When BaNiTeO6 in P312 is calculated with r2SCAN+U, harmonic, at constant volume, the phonon heat capacity at 298 K in the harmonic approximation (r2SCAN+U) is 163.8 J/(mol K). We ran r2SCAN+U, harmonic, at constant volume on CrO2 in Pbcn and found that its phonon heat capacity at 298 K in the harmonic approximation (r2SCAN+U) is 53.7 J/(mol K). When NaCuO2 (sodium copper oxide) in Pnma, no. 62 is calculated with r2SCAN+U, harmonic, at constant volume, the phonon heat capacity at 298 K in the harmonic approximation (r2SCAN+U) is 77.6 J/(mol K). When ordered Rb0.5Na0.5MoO2 in R-3m, no. 166 is calculated with harmonic phonons (r2SCAN+U, with PBEsol+U's Born charges), the phonon heat capacity at 298 K in the harmonic approximation (r2SCAN+U) is 82.0 J/(mol K). We ran harmonic phonons (r2SCAN+U, with PBEsol+U's Born charges) on Mg4VO5 (magnesium vanadium oxide) in R-3m, no. 166 and found that its phonon heat capacity at 298 K in the harmonic approximation (r2SCAN+U) is 185 J/(mol K). When β-Li2TiO3 is calculated with r2SCAN+U, harmonic, at constant volume, the phonon heat capacity at 298 K in the harmonic approximation (r2SCAN+U) is 111.0 J/(mol K). As measured, it has a heat capacity of 109.9 J/(mol K) (298.15 K). When VBO4 in P3121, no. 152 (element: V) is calculated with r2SCAN+U, harmonic, at constant volume, the phonon heat capacity at 298 K in the harmonic approximation (r2SCAN+U) is 90.6 J/(mol K). When ErCuO2 (erbium copper oxide) in P63/mmc, no. 194 is calculated with r2SCAN+U, harmonic, at constant volume, the phonon heat capacity at 298 K in the harmonic approximation (r2SCAN+U) is 81.2 J/(mol K). When NiRhTeO6 in P42nm, no. 102 is calculated with r2SCAN+U, harmonic, at constant volume, the phonon heat capacity at 298 K in the harmonic approximation (r2SCAN+U) is 163.8 J/(mol K). When Bi2NiO6 (bismuth nickel oxide) in P42/mnm, no. 136 is calculated with r2SCAN+U, harmonic, at constant volume, the phonon heat capacity at 298 K in the harmonic approximation (r2SCAN+U) is 177.3 J/(mol K). We ran r2SCAN+U, harmonic, at constant volume on Mg3WO6 (magnesium tungsten oxide) in Pc, no. 7 and found that its phonon heat capacity at 298 K in the harmonic approximation (r2SCAN+U) is 184 J/(mol K). When layered LiCrO2 in R-3m is calculated with harmonic phonons (r2SCAN+U, with PBEsol+U's Born charges), the phonon heat capacity at 298 K in the harmonic approximation (r2SCAN+U) is 72.8 J/(mol K). We ran r2SCAN+U, harmonic, at constant volume on Mg2SiO4 in Fd-3m and found that its phonon heat capacity at 298 K in the harmonic approximation (r2SCAN+U) is 114.1 J/(mol K). In the lab, Mg2SiO4 (Fd-3m) shows a heat capacity of 114 J/(mol K) (ringwoodite (γ), 298 K, calorimetry). We ran r2SCAN+U, harmonic, at constant volume on alpha-AgVO3 and found that its phonon heat capacity at 298 K in the harmonic approximation (r2SCAN+U) is 96.5 J/(mol K).